crystal & space group & theory & result \\
\hline
W-phase MgYZn$_2$ & - & TM & unit cell volume 305.5 Å³; number of atoms in the cell 16; volume per atom 19.09 Å³ \\
hexagonal MgPtGa intermetallic & No. 189 & SCAN+rVV10 & conventional cell volume (Z = 3) 145.8 Å³ \\
rhombohedral thallium calcium selenide Tl$_2$CaSe$_2$ & No. 166 & r2SCAN+rVV10 & unit cell volume (hexagonal axes) 445.9 Å³; number of atoms in the cell 15 \\
tetragonal SrIn$_2$ intermetallic & No. 141 & PBEsol & cell volume 375.8 Å³; number of atoms in the cell 12 \\
Bi2TeSe & P3m1 & PBE+D3(BJ) & unit cell volume 373.8 Å³; number of formula units Z 3 \\
orthorhombic Mo$_4$IrPt$_3$ intermetallic & No. 25 & PET-MAD-S 1.6 (machine-learned potential) & conventional cell volume 120.2 Å³; number of atoms in the cell 8; volume per atom 15.02 Å³ \\
orthorhombic ordered Cd$_{0.5}$Zn$_{0.5}$P$_2$ & No. 20 & HSEsol & unit cell volume 440.6 Å³; number of atoms in the cell 24; volume per atom 18.36 Å³ \\
tetragonal IrAl$_2$ intermetallic & No. 139 & LDA & unit-cell volume (Z = 2) 83.17 Å³ \\